Crystal	Symmetry	Method	Color coordinate L*	a* value	CIELAB b*	C* value in CIELAB color space
Hf1 Ir2 La1 Zr1	I-4m2, tetragonal	DFT-r2SCAN	76	2	7	8